{"compound": "Y3Te4", "space_group": "C2/m", "method": "r²SCAN+rVV10", "ωp [eV]": 3.11, "Fermi-surface rms average of vF [×10⁵ m/s]": 6.28, "figure of merit ρ0λ [×10⁻¹⁶ Ω m²]": 33.0, "smallest principal plasma frequency [eV]": 2.77, "largest intraband plasma frequency [eV]": 3.43, "product of resistivity and electron mean free path along the most favourable axis [×10⁻¹⁶ Ω m²]": 27.1}
{"compound": "V6PtAs", "space_group": "Pm-3", "method": "r²SCAN", "ωp [eV]": 1.56, "Fermi-surface rms average of vF [×10⁵ m/s]": 1.10, "figure of merit ρ0λ [×10⁻¹⁶ Ω m²]": 25.5}